Computed values

* La4O4Se3 (Amm2): r2SCAN splitting of the top two valence bands 0.00 eV
* monoclinic As3 La6 O1 P2 (C2/m): r2SCAN+rVV10 reflectivity at 450 nm 30 %, reflectivity at 550 nm 30 %, reflectivity at 633 nm 33 %, reflectivity at 650 nm 33 %
* SnPb5SiO8 (Imm2): DD-RSH-CAM calculated Eg 3.19 eV
* trigonal BiI₃ (bismuth triiodide) (P-31m), bismuth self-interstitial (Biᵢ): r2SCAN+rVV10 with HSE06 band edges (remark: further charges may be stable) ZPL of the conduction-band-to-defect transition (initial charge state +2) 1.46 eV, reorganisation energy λ for electron capture by a centre of charge +2 1.03 eV, ⟨ħω⟩ (e⁻ capture, initial q = +2) 6 meV, lower bound to the Huang-Rhys S factor for electron capture at a centre in charge state +2 183.2, classical energy barrier to non-radiative electron capture by the defect in charge state +2 0.04 eV
* monoclinic C₂HAgN₄O₂ (P2₁/c): r2SCAN+rVV10 bulk elastic modulus 28 GPa
* SrInGeH (P3m1): vdW-DF3-opt2 enthalpy of formation -0.44 eV per atom
* LaHfPd6 (P4/mmm): r2SCAN dNN(Hf–Pd) 2.79 Å, Pd–Pd nearest-neighbor distance 2.79 Å, dNN(La–Pd) 2.89 Å
* orthorhombic Bi1 Ca2 Sb1 Zn1 (Cmc2₁), temp. 300 K: r2SCAN+rVV10 κph ∥ a 1.7 W/m·K, lattice thermal conductivity along the b axis 0.89 W/m·K, κL,c 1.0 W/m·K
* monoclinic Ag1 Mo1 Si2 (C2/m): r2SCAN enthalpy of formation -0.19 eV per atom
* hexagonal Rb₃Bi, conduction electrons: r2SCAN + SOC (remark: The undoped crystal's own electrons and holes change the coefficient by 10 μV/K or more up to 10¹⁸ per cm³ at 300 K, up to 10¹⁹ at 600 K and up to 10¹⁹ at 900 K, and the second set's often at heavier doping and lower temperature too. Those values hang on the overlap, and on giving electrons and holes the same relaxation time. r2SCAN can close a real gap. HSE06 gives these bands no gap) highest power factor normalised by the relaxation time at 600 K 2.8 ×10¹⁰ W/(m K² s), highest power factor normalised by the relaxation time at 900 K 6.0 ×10¹⁰ W/(m K² s)
* YNi2Sn2 (C2/m): r2SCAN principal EFG component Vzz at the Sn site 17.4 ×10²¹ V/m², tin electric field gradient (EFG) asymmetry parameter 0.83
* monoclinic Bi₂Te₃ (bismuth telluride) (C2/m), p-type conduction: r2SCAN + SOC (remark: The undoped crystal's own electrons and holes change the coefficient by 10 μV/K or more up to 10¹⁹ per cm³ at 300 K, up to 10²⁰ at 600 K and up to 10²⁰ at 900 K, and the second set's often at heavier doping and lower temperature too. Those values, of which some even have their sign reversed, hang on the gap, and on giving electrons and holes the same relaxation time. r2SCAN usually makes a gap too narrow. HSE06 gives these bands a gap of 0.13 eV) highest power factor normalised by the relaxation time at room temperature 16 ×10¹⁰ W/(m K² s), highest power factor normalised by the relaxation time at 600 K 34 ×10¹⁰ W/(m K² s), highest power factor normalised by the relaxation time at 900 K 44 ×10¹⁰ W/(m K² s)
* YCuGa2 (Cmcm): r2SCAN dNN(Cu–Ga) 2.36 Å, dNN(Y–Cu) 3.09 Å
* tetragonal Ag1 Pd2 Y3 (P4/mmm): r2SCAN abs. cross section per particle volume (small sphere in water, 400–700 nm) 34 μm²/μm³, abs. cross section per particle volume (small sphere in water, 700–1350 nm) 7.8 μm²/μm³
* K3GdI6 (C2): r2SCAN+rVV10 VB effective density of states at room temperature 7.8e+19 cm⁻³, valence-band separation Ev1 − Ev2 within the VBM spin channel 0.02 eV, depth of the opposite-spin valence-band top below the VBM 0.07 eV
* tetragonal Cu1 P1 Y1 (I4₁md): LDA D(E) averaged from about 0.2 eV below to about 0.2 eV above EF 0.446 states/eV per atom
* tetragonal Ba2 O5 V2 (P4/mmm): r2SCAN magnetic moment 0.00 Bohr magnetons per atom
* orthorhombic Nb2 Pd1 Pt1 (Cmmm): r2SCAN Nb 4d projected DOS at the Fermi level (states/eV per Nb atom) 0.90, Pd 4d projected DOS at the Fermi level (states/eV per Pd atom) 0.37, Pt 5d projected DOS at the Fermi level (states/eV per Pt atom) 0.32
* glassy GeTeSe (atomic ratio Ge:Te:Se = 40:37:23): r2SCAN+rVV10 (remark: a learned potential made the glass; this method failed its lab check; its conductivities tend to be low) κAF at 600 K 0.153 W/m·K
* Ti4Mn3Pd (P4/mmm), -1.6% uniaxial strain along [110]: r2SCAN (remark: doubtful) unit-cell edge length a 4.274 Å, unit-cell parameter c 6.113 Å, mass density 6.881 g/cc, average nearest-neighbor distance 2.605 Å, mean lateral strain ε_lat 0.385 %
* NaAlS2 (R-3m): vdW-DF2 (remark: without LO-TO splitting) top zone-centre optical mode 401 cm^-1
* CuTaO3F (P-1): r2SCAN+U mean Cu spin magnetic moment including the spin polarization it induces 1 μ_B
* monoclinic As1 Ba1 Sb2 (C2/m): r2SCAN+rVV10 average Bader volume per Ba atom 28.6 Å³, average Bader volume per Sb atom 36.9 Å³, average Bader volume per As atom 28.2 Å³
* monoclinic Pb1 S1 Se1 Sn1 (Cm), (010) slab, film 4.2 angstroms in thickness: HISS E_vac − E_CBM 3.81 eV